DFT results

Compound	Space group	Functional	Remark	Result
CrVO4-type TiPO4	Cmcm	r2SCAN+U	-	electron effective mass m* 4.80 m0
melt-quenched amorphous C:H (28 at.% H, density 2.044 g/cm³)	-	r2SCAN+rVV10	a learned potential made the glass	pressure P 5.2 GPa
melt-quenched amorphous Zr13.5La13.2Hf9.9O57.1N6.3	-	r2SCAN+rVV10	a learned potential made the glass	minimum thermal conductivity at room temperature (Cahill-Pohl model) 0.84 W/m·K; high-temperature k_min from the Cahill model 0.93 W/m·K; longitudinal elastic wave speed 4.88 km/s; transverse sound velocity 2.49 km/s
KSr4Hf3Ti2ON9	P4/nmm	r2SCAN	-	ΔE_f -1.72 eV/atom
Sc3IrGa3Ge2	P-62m	r2SCAN	-	electric field gradient V_zz at Sc 1.48 ×10²¹ V/m²; asymmetry parameter of the electric field gradient at Sc 0.69; Sc NQCC (absolute value) 7.87 MHz; highest zero-field quadrupole resonance frequency of the Sc nuclei 1.60 MHz; electric field gradient V_zz at Ga -9.35 ×10²¹ V/m²; asymmetry parameter of the electric field gradient at Ga 0.42
Ag3Pd5	Imm2	LDA	-	V/N 14.8 Å3/atom
SiO2	I4/mcm	r2SCAN+SOC	-	spin splitting of the valence band 0.00 meV; valence-band spin-splitting strength α_v 0.00 eV Å; energy separation of the spin-split conduction bands 0.00 meV; spin-splitting parameter α of the conduction band 0.00 eV Å
Sr2Sb2O7	C2/m	PET-OMat-S (machine-learned potential)	without LO-TO splitting	ω_max(Γ) 780 cm⁻¹